Calculated properties

At the DFT-LDA level, triclinic Tl2SeSO5 in P1 shows a volume of the unit cell (Z = 1) of 157.0 Å³ and a volume per atom of 17.44 Å³.
According to PBE+D3(BJ), ZrSSe in P3m1 has a unit cell volume of 69.28 Å³ and a number of formula units Z of 1.
At the GGA-PBEsol level, Cu2CdSiTe4 in Aem2 shows a unit cell volume (Z = 4) of 880.1 Å³ and a volume per atom of 27.50 Å³.
At the GGA-PBE level, fluorite-type SnO2 in Fm-3m shows a unit cell volume of 140.6 Å³ and a number of formula units Z of 4.
At the r2SCAN+rVV10 level, monoclinic Bi3SeS3 in P2_1/m shows a unit cell volume of 394.1 Å³, a number of atoms in the cell of 14 and a volume per atom of 28.15 Å³.
At the r2SCAN+rVV10 level, monoclinic La2PbSb3Se2 in C2/m shows a conventional cell volume of 938.6 Å³, a number of atoms in the cell of 32 and a volume per atom of 29.33 Å³.
According to r²SCAN, rhombohedral RaCa6O(PO4)4 in R-3m has a unit-cell volume (hexagonal axes, Z = 3) of 1101 Å³ and a volume per atom of 13.11 Å³.
According to HSEsol, LaYCl3 in C2/m has a cell volume V of 555.4 Å³ and a number of atoms in the cell of 20.
At the vdW-DF3-opt2 level, PbHg4Te5 in I-4m2 shows a unit-cell volume (Z = 2) of 761.8 Å³ and a volume per atom of 38.09 Å³.
According to r²SCAN, orthorhombic Sn2(PO4)Cl in Ama2 has a volume of the conventional unit cell of 571.5 Å³ and a number of formula units Z of 4.
According to GGA-PBEsol, orthorhombic Ir2Ni in Immm has a cell volume (6 atoms) of 77.39 Å³.
According to r2SCAN+U+rVV10, monoclinic RbCoBr2F in P2_1/m has a cell volume (Z = 2) of 246.0 Å³ and a volume per atom of 24.60 Å³.